Calculated properties

PET-MAD-S 1.6 (machine-learned potential) run on InGa4AlN6 [Pmm2] finished: mean atomic volume = 11.8 Å³ per atom
r2SCANh run on tetragonal ordered PbS0.4Se0.2Te0.4 [I4mm], +1% biaxial strain parallel to (110) finished: calculated minimum direct band gap = 1.345 eV
hybrid DFT (HSE06) run on orthorhombic CrPSe3 [Pnma] finished: calculated Eg = 0.69 eV
DFT (r2SCAN) run on orthorhombic K2TcN3 [Cmcm] finished: electron density-of-states effective mass = 1.5 m_0, conduction band effective density of states Nc at 300 K = 4.5e+19 cm⁻³, energy separation to the next conduction band = 1.80 eV, hole effective mass mp* = 8.9 m_0, hole density-of-states effective mass = 13 m_0, effective density of states in the valence band at 300 K = 1.1e+21 cm⁻³
r2SCAN+U run on orthorhombic BaSrFeO4 [Cmcm] (remark: has imaginary modes; may be too low, without LO-TO splitting) finished: ω_max = 543 1/cm
r2SCAN with HSE06 band edges run on Pb2ZrTiO6 [R3m], interstitial Mo, in the growth that favours it most (remark: further charges may be stable) finished: formation energy E_f of the defect with charge +6 for a Fermi level at the top of the valence band = -7.31 eV, formation energy E_f of the defect with charge +5 for a Fermi level at the top of the valence band = -5.59 eV, formation energy E_f of the defect with charge +4 for a Fermi level at the top of the valence band = -3.86 eV, formation energy E_f of the defect with charge +1 for a Fermi level at the top of the valence band = 3.23 eV, formation energy E_f of the defect with charge 0 for a Fermi level at the top of the valence band = 6.29 eV
DFT (r2SCAN) run on tetragonal MoPt2 [I4/mmm] finished: η of the EFG at Mo = 0.00
r2SCAN+SOC run on orthorhombic GeSe2 [Fdd2] (remark: The holes are so heavy that they may hop rather than move in bands, which the calculation assumes) finished: S_undoped(900 K) with DOS scattering = -1043 μV/K
DFT (r2SCAN) run on AlN glass, S replacing N, site-mean value, εF = 0 at VBM, with orthorhombic S8 and molecular N2 as reservoirs (remark: the same calculation in HSE06 failed its lab check in oxides; a learned potential made the glass) finished: formation energy of the +2 charge state = 0.24 eV, formation energy of the +1 charge state = -0.05 eV, formation energy of the 0 charge state = 2.23 eV, formation energy of the -1 charge state = 4.60 eV
DFT (r2SCAN) run on rhombohedral Al2Ti5N3 [R-3m] finished: ρ_calc = 4.52 g/cm^3, energy relative to competing phases = 9 meV/atom, E_coh = 5.91 eV/atom, Fermi-level density of states = 0.53 per eV per atom
DFT (r2SCAN) run on FeCu3 [R-3m] finished: density of states at the Fermi energy = 0.45 per eV per atom
r2SCAN+rVV10 run on monoclinic C4H6O3 [P21/c] finished: ratio of bulk to shear moduli (K/G) = 1.66, speed of sound (longitudinal) = 4.03 km s⁻¹, shear wave velocity = 2.33 km s⁻¹, average elastic wave velocity vm = 2.59 km s⁻¹, θD = 381 K, minimum lattice thermal conductivity = 1.2 W/(m·K)